At the r²SCAN+rVV10 level, Mg₂HgTe₃ (Cc) (T = 300 K) shows a frequency below which heat is carried in 100 nm grains (50%) of 30 cm-1 and a frequency below which heat is carried in 100 nm grains (90%) of 79 cm-1.
According to r²SCAN, TlCr₃Se₅ (C2/m) has an elastic constant (C44) of 37.3 GPa, an elastic constant (C55) of 24.9 GPa, an elastic constant (C66) of 22.4 GPa, an elastic constant (C15) of -4.6 GPa, an elastic constant (C25) of 1.6 GPa and an elastic constant (C35) of -4.4 GPa.
According to OFR2, Sn₂ZrS₄Te₂ (P-3m1) (at a pressure of 2 GPa) has a density of states within about 0.2 eV of the Fermi level of 0.266 states/eV per atom.
At the r²SCAN level, NbReCo (Imma) shows a largest atomic moment of 1.62 μB, a magnetisation of 0.00 T, a size of the spin polarisation at Fermi level of 0.00 % and a lead of parallel spins over the best other order of -102 meV per magnetic atom.